Calculated properties

| Formula | Symmetry | Method | Result |
|---|---|---|---|
| scandium tungsten oxide Sc₆WO₁₂ | R3̄ | r2SCAN+rVV10 | cell volume (hexagonal axes, Z = 3) 640.7 Å³ |
| PbLa₂SeS₃ | Pnma | DFT-PBEsol | cell volume (Z = 4) 713.2 Å³ |